- Sb2Po2Se [R-3m]: r²SCAN+rVV10 reflectance (λ = 450 nm) 73 %, reflectance (λ = 550 nm) 72 %, reflectance (λ = 633 nm) 72 %, reflectance (λ = 650 nm) 71 %
- Cu4ZnS4 [I-42m]: r2SCAN meta-GGA reflectance (λ = 450 nm) 18 %, reflectance (λ = 550 nm) 11 %, reflectance (λ = 633 nm) 1 %, reflectance (λ = 650 nm) 1 %
- Ba3Ag4In4 [Immm]: r2SCAN meta-GGA reflectance (λ = 450 nm) 46 %, reflectance (λ = 550 nm) 65 %, reflectance (λ = 633 nm) 70 %, reflectance (λ = 650 nm) 70 %
- Pd6B [C2/c]: r2SCAN meta-GGA reflectance (λ = 450 nm) 56 %, reflectance (λ = 550 nm) 60 %, reflectance (λ = 633 nm) 62 %, reflectance (λ = 650 nm) 63 %
- Ti4PS5 [C2/m]: r2SCAN meta-GGA reflectance (λ = 450 nm) 35 %, reflectance (λ = 550 nm) 37 %, reflectance (λ = 633 nm) 37 %, reflectance (λ = 650 nm) 37 %
- Y4Te3Se [R-3m]: r²SCAN+rVV10 reflectance (λ = 450 nm) 13 %, reflectance (λ = 550 nm) 29 %, reflectance (λ = 633 nm) 52 %, reflectance (λ = 650 nm) 57 %
- LaNiIrGe2 [I-4m2]: r2SCAN meta-GGA reflectance (λ = 450 nm) 47 %, reflectance (λ = 550 nm) 43 %, reflectance (λ = 633 nm) 45 %, reflectance (λ = 650 nm) 44 %
- gallium bismide (GaBi) [P4/nmm]: r²SCAN+rVV10 reflectance (λ = 450 nm) 70 %, reflectance (λ = 550 nm) 56 %, reflectance (λ = 633 nm) 52 %, reflectance (λ = 650 nm) 52 %
- CaPtIn3 [I4mm]: r2SCAN meta-GGA reflectance (λ = 450 nm) 52 %, reflectance (λ = 550 nm) 55 %, reflectance (λ = 633 nm) 54 %, reflectance (λ = 650 nm) 55 %
- Y2NiAu [P21/m]: r2SCAN meta-GGA reflectance (λ = 450 nm) 55 %, reflectance (λ = 550 nm) 59 %, reflectance (λ = 633 nm) 57 %, reflectance (λ = 650 nm) 57 %
- Yb3Ga8 [Immm]: r2SCAN meta-GGA reflectance (λ = 450 nm) 54 %, reflectance (λ = 550 nm) 56 %, reflectance (λ = 633 nm) 51 %, reflectance (λ = 650 nm) 50 %
- MgSc2NbN4 [P2/m]: r2SCAN meta-GGA reflectance (λ = 450 nm) 29 %, reflectance (λ = 550 nm) 20 %, reflectance (λ = 633 nm) 16 %, reflectance (λ = 650 nm) 15 %
- HfTi2Si [Cmcm]: r2SCAN meta-GGA reflectance (λ = 450 nm) 46 %, reflectance (λ = 550 nm) 47 %, reflectance (λ = 633 nm) 57 %, reflectance (λ = 650 nm) 58 %
- Nb12PtAu3 [Pmmm]: r2SCAN meta-GGA reflectance (λ = 450 nm) 65 %, reflectance (λ = 550 nm) 65 %, reflectance (λ = 633 nm) 65 %, reflectance (λ = 650 nm) 65 %
- DyPt2Si2 [P4/nmm]: r2SCAN meta-GGA reflectance (λ = 450 nm) 35 %, reflectance (λ = 550 nm) 42 %, reflectance (λ = 633 nm) 47 %, reflectance (λ = 650 nm) 49 %
- ZrOsP [Pnma]: r2SCAN meta-GGA reflectance (λ = 450 nm) 49 %, reflectance (λ = 550 nm) 51 %, reflectance (λ = 633 nm) 53 %, reflectance (λ = 650 nm) 54 %
- RuPdAl2 [P4/mmm]: r2SCAN meta-GGA reflectance (λ = 450 nm) 44 %, reflectance (λ = 550 nm) 50 %, reflectance (λ = 633 nm) 54 %, reflectance (λ = 650 nm) 54 %
- Nb14RhIr [Cmmm]: r2SCAN meta-GGA reflectance (λ = 450 nm) 57 %, reflectance (λ = 550 nm) 65 %, reflectance (λ = 633 nm) 68 %, reflectance (λ = 650 nm) 68 %
- La8InGa2 [C2/m]: r2SCAN meta-GGA reflectance (λ = 450 nm) 66 %, reflectance (λ = 550 nm) 66 %, reflectance (λ = 633 nm) 64 %, reflectance (λ = 650 nm) 63 %
- AgGa2Al3 [C2/m]: r2SCAN meta-GGA reflectance (λ = 450 nm) 84 %, reflectance (λ = 550 nm) 83 %, reflectance (λ = 633 nm) 83 %, reflectance (λ = 650 nm) 83 %
- Sc3Al [P63/mmc]: r2SCAN meta-GGA reflectance (λ = 450 nm) 45 %, reflectance (λ = 550 nm) 49 %, reflectance (λ = 633 nm) 56 %, reflectance (λ = 650 nm) 56 %
- Ca3Mg4Ga4 [Immm]: r2SCAN meta-GGA reflectance (λ = 450 nm) 64 %, reflectance (λ = 550 nm) 65 %, reflectance (λ = 633 nm) 59 %, reflectance (λ = 650 nm) 57 %
- MoSb [P4/nmm]: r²SCAN+rVV10 reflectance (λ = 450 nm) 54 %, reflectance (λ = 550 nm) 54 %, reflectance (λ = 633 nm) 58 %, reflectance (λ = 650 nm) 58 %
- Ba2PtAg3Sn4 [P-4m2]: r2SCAN meta-GGA reflectance (λ = 450 nm) 44 %, reflectance (λ = 550 nm) 42 %, reflectance (λ = 633 nm) 58 %, reflectance (λ = 650 nm) 59 %
- LaMgAl4 [P6/mmm]: r2SCAN meta-GGA reflectance (λ = 450 nm) 63 %, reflectance (λ = 550 nm) 64 %, reflectance (λ = 633 nm) 66 %, reflectance (λ = 650 nm) 67 %
- USbS [P4/nmm]: r2SCAN meta-GGA reflectance (λ = 450 nm) 34 %, reflectance (λ = 550 nm) 36 %, reflectance (λ = 633 nm) 43 %, reflectance (λ = 650 nm) 45 %
- La5Mg4Ag4 [I4/m]: r2SCAN meta-GGA reflectance (λ = 450 nm) 54 %, reflectance (λ = 550 nm) 61 %, reflectance (λ = 633 nm) 63 %, reflectance (λ = 650 nm) 63 %
- Sc2MgHfP4 [P2/m]: r2SCAN meta-GGA reflectance (λ = 450 nm) 39 %, reflectance (λ = 550 nm) 44 %, reflectance (λ = 633 nm) 42 %, reflectance (λ = 650 nm) 42 %
- Mg6RhSb2 [P-62m]: r2SCAN meta-GGA reflectance (λ = 450 nm) 40 %, reflectance (λ = 550 nm) 47 %, reflectance (λ = 633 nm) 50 %, reflectance (λ = 650 nm) 50 %
- Lu2Fe2O7 [Fd-3m]: r²SCAN+U reflectance (λ = 450 nm) 21 %, reflectance (λ = 550 nm) 15 %, reflectance (λ = 633 nm) 15 %, reflectance (λ = 650 nm) 16 %
- Y4PdIn3 [P4/mmm]: r2SCAN meta-GGA reflectance (λ = 450 nm) 56 %, reflectance (λ = 550 nm) 53 %, reflectance (λ = 633 nm) 51 %, reflectance (λ = 650 nm) 51 %
- NdRhSn [P-62m]: r2SCAN meta-GGA reflectance (λ = 450 nm) 47 %, reflectance (λ = 550 nm) 53 %, reflectance (λ = 633 nm) 47 %, reflectance (λ = 650 nm) 46 %